Simulation summary

| formula | symmetry | system | functional | change in net magnetic moment [μ_B] |
|---|---|---|---|---|
| α-MoO$_3$ | Pnma | neutral O vacancy (V$_{\mathrm{O}}$), Wyckoff 4c, x = 0.09, y = 0.25, z = 0.52, oxygen-rich | r2SCAN+rVV10 | 0.0 |
| NiCr$_2$O$_4$ | Ima2 | neutral Ni vacancy (V$_{\mathrm{Ni}}$), under nickel-rich conditions | r2SCAN+U | 2.1 |
| In2GeS | I-42d | neutral Ge vacancy, Ge-rich | r2SCAN+rVV10 | 0.0 |
| MoO(PO$_4$) | P4/n | neutral O vacancy (V$_{\mathrm{O}}$), Wyckoff 2c, x = 0.25, y = 0.25, z = 0.71, oxygen-rich | r2SCAN+U+rVV10 | 2 |
| 2H-WSe$_2$ | - | neutral W vacancy (V$_{\mathrm{W}}$), under tungsten-rich conditions | r2SCAN+rVV10 | 0.0 |
| Fe$_2$AlSi | P4/mmm | neutral Si vacancy (V$_{\mathrm{Si}}$), under silicon-rich conditions | DFT (r2SCAN) | 5 |
| ordered GeTe$_{0.875}$Se$_{0.125}$ | R3m | neutral Se vacancy (V$_{\mathrm{Se}}$), under selenium-rich conditions | r2SCAN+rVV10 | 0.0 |
| SrNi4O8 | R-3m | neutral Sr vacancy, Sr-rich | r2SCAN+U | 0.0 |
| La$_4$Ti$_3$O$_{12}$ | R-3 | neutral Ti vacancy (V$_{\mathrm{Ti}}$), Wyckoff 6c, x = 0, y = 0, z = 0.42, titanium-rich | DFT (r2SCAN) | 0.0 |
| Ba$_8$V$_7$O$_{22}$ | C2/m | neutral Ba vacancy (Vac$_{\mathrm{Ba}}$), Ba-rich chemical potentials, position 4i, (x, y, z) = (0.18, 0, 0.54) | r2SCAN+U | -2 |